Simulation summary

Formula & Theory & C$_{66}$ [GPa] \\
\hline
NH$_{4}$Cl phase III & r²SCAN & 13.6 \\